DFT results

crystal & functional & calculated lower sheet's gap [eV] & calculated upper sheet's gap [eV] \\
\hline
HfS3 on HfSeS & HSE06 with r²SCAN's spin-orbit shift & 1.41 & 1.94 \\
HfSe2 on MoSi2N4 & HSE06 with r²SCAN's spin-orbit shift & 2.396 & 1.132 \\
AlOCl on PdS2 & HSE06 with r²SCAN's spin-orbit shift & 2.21 & 7.51 \\
MoSi2N4/GeSe heterobilayer & HSE06 with r²SCAN's spin-orbit shift & 1.819 & 2.396 \\
WTe2/MoTe2 heterobilayer & HSE06 with r²SCAN's spin-orbit shift & 1.37 & 1.14 \\
WSSe on PtSe2 & HSE06 with r²SCAN's spin-orbit shift & 1.741 & 1.904 \\
PtS2/PtSSe heterobilayer & HSE06 with r²SCAN's spin-orbit shift & 2.11 & 2.62 \\
PdS2 on PtTeS & HSE06 with r²SCAN's spin-orbit shift & 1.230 & 2.214 \\
PtSe2 on SnSe2 & HSE06 with r²SCAN's spin-orbit shift & 1.452 & 1.741 \\
PtTeS/MoTeSe heterobilayer & HSE06 with r²SCAN's spin-orbit shift & 1.59 & 1.23 \\
BiClTe/TeO2 heterobilayer & HSE06 with r²SCAN's spin-orbit shift & 3.67 & 1.54 \\
HfSe2/HfSSe heterobilayer & HSE06 with r²SCAN's spin-orbit shift & 1.41 & 1.13 \\
CdBr2/SnS heterobilayer & HSE06 with r²SCAN's spin-orbit shift & 2.13 & 4.38 \\